Compound  Space group  Theory  Remark  Result
trigonal Bi2 Hf1 P2 Ti3  P3m1  r2SCAN meta-GGA  -  unit cell volume 155.3 Å³; number of atoms in the cell 8
cubic Ge3N4 (germanium nitride)  I-43d  PET-OMAD-S (machine-learned potential)  -  unit cell volume (Z = 4) 315.8 Å³
rhombohedral Ga2 Hf1 Mg1 O6  R3  GGA-PBEsol  -  unit cell volume (hexagonal axes) 314.8 Å³; number of atoms in the cell 30; volume per atom 10.49 Å³
monoclinic Ga2 In1 N2 Sb1  Cm  r2SCAN+rVV10+SOC  -  unit cell volume (24 atoms) 449.1 Å³
hexagonal Np1 Ru3 Y2  P63/mmc  r2SCAN meta-GGA  -  unit cell volume 232.1 Å³; number of atoms in the cell 12
tetragonal Ge1 Pt3 Sr1  P4/nmm  r2SCAN meta-GGA  -  unit cell volume 193.2 Å³; number of atoms in the cell 10
SrIn2P2  C2/m  PET-MAD-S 1.6 (machine-learned potential)  -  unit cell volume (10 atoms) 264.3 Å³; volume per atom 26.43 Å³
rhombohedral Cu5 Pt3  R-3m  EAM (force field)  -  unit cell volume (hexagonal axes) 294.3 Å³; number of formula units Z 3; volume per atom 12.26 Å³
Na3LiH4  Pm-3m  r2SCAN+D4  -  unit cell volume 99.44 Å³; number of formula units Z 1
tetragonal Pd7 Ti1  I4/mmm  r2SCAN meta-GGA  -  unit cell volume (16 atoms) 237.7 Å³
tetragonal Bi2 Ga1 In1  I-42d  r2SCAN meta-GGA  -  unit cell volume 562.4 Å³; number of atoms in the cell 16
cubic Hf3 Sn1  Pm-3n  r2SCAN meta-GGA  -  unit cell volume (Z = 2) 172.7 Å³
monoclinic Ge1 S2 Sn1  Pm  rVV10  -  unit cell volume (4 atoms) 98.51 Å³
monoclinic Al5 Ti1  C2/m  MACE-MPA-0 (machine-learned potential)  -  unit cell volume (12 atoms) 193.5 Å³
tetragonal Sb2 Sn1 Y1  P4/mmm  PET-OMAD-S (machine-learned potential)  -  unit cell volume 116.5 Å³; number of formula units Z 1; volume per atom 29.12 Å³
hexagonal B2 Co3 Sc1  P6/mmm  GGA-PBEsol  -  unit cell volume (6 atoms) 59.52 Å³
triclinic CaFe2O4 (calcium ferrite)  P-1  GGA-PBE  not the ground state  unit cell volume (Z = 2) 161.6 Å³
trigonal In1 Sn1 Te3  P-31m  rVV10  -  unit cell volume (10 atoms) 355.3 Å³
antifluorite magnesium germanide  -  GGA-PBEsol  -  unit cell volume 257.2 Å³; number of atoms in the cell 12
rhombohedral In1 O3 Sc1  R32  r2SCAN meta-GGA  -  unit cell volume (hexagonal axes, Z = 6) 370.1 Å³
rhombohedral Ca1 Pt7 Si2 Sr2  R-3m  r2SCAN meta-GGA  -  unit cell volume (hexagonal axes) 672.8 Å³; number of formula units Z 3
KAlSiS4  I-4  DFT-LDA  -  unit cell volume (14 atoms) 323.8 Å³; volume per atom 23.13 Å³
B20 nickel monosilicide  -  PET-OMat-S (machine-learned potential)  -  unit cell volume (Z = 4) 91.41 Å³
tetragonal Al1 La2 O4  I4/mmm  r2SCAN meta-GGA  -  unit cell volume (14 atoms) 178.8 Å³